Simulation summary

crystal & space group & functional & isochoric heat capacity C_V at T = 50 K [J/(mol K)] & isochoric heat capacity C_V at T = 100 K [J/(mol K)] & isochoric heat capacity C_V at T = 200 K [J/(mol K)] & isochoric heat capacity C_V at T = 298 K [J/(mol K)] & isochoric heat capacity C_V at T = 600 K [J/(mol K)] & isochoric heat capacity C_V at T = 1000 K [J/(mol K)] \\
\hline
MnCoGe & P3m1 & r²SCAN & 17.1 & 43.8 & 64.2 & 69.6 & 73.5 & 74.4 \\
LiAg3Ru2O6 & C2/m, no. 12 & r²SCAN & 50 & 109 & 193 & 238 & 281 & 293 \\